Calculated properties

1T-TiSe2 (P-3m1); r²SCAN+rVV10; unit cell volume: 66.15 Å³; number of formula units Z: 1